First-principles data

MgBeO2 [Pna21], at 600 K
functional: r²SCAN
lattice thermal conductivity along the a axis: 9.6 W m-1 K-1
κ<sub>L</sub> along b: 11 W m-1 K-1
phonon thermal conductivity parallel to c: 12 W m-1 K-1

Co<sub>2</sub>Ni<sub>3</sub>Ru [P4/mmm]
functional: DFT-LDA
mean density of states in a window of roughly ±0.4 eV centred on E<sub>F</sub>: 1.330 states/eV per atom
near-E<sub>F</sub> spin polarization: -45.97 %
largest local magnetic moment (spin contribution): 1.747 μB